{"compound": "Tl2Ag2TeS", "space_group": "Pm", "method": "r²SCAN+rVV10", "total magnetic moment per atom [μ_B/atom]": 0.00}
{"compound": "BaZnInPb2", "space_group": "I4mm", "method": "phonons alone in r²SCAN, at 300 K", "electronic mean free path ℓ at T = 300 K calculated with r²SCAN [nm]": 11.0}
{"compound": "ScTiB4", "space_group": "P6/mmm", "method": "phonons alone in r²SCAN, at 300 K", "electronic mean free path ℓ at T = 300 K calculated with r²SCAN [nm]": 17.3}
{"compound": "BaRhO3 (barium rhodate)", "space_group": "Pm-3m", "system": "double counting: following, kelvin: 600", "method": "PBEsol+DMFT at 600 K, paramagnetic", "DMFT spectral gap in the paramagnetic state [eV]": 0.0, "ratio of the DMFT effective mass to the band mass": 1.5, "DMFT electronic specific heat coefficient per formula unit [mJ/(mol K²)]": 14.6, "largest screened local moment along one axis from paramagnetic DMFT [μB]": 0.4, "largest equal-time local moment along one axis in DMFT [μB]": 1.36}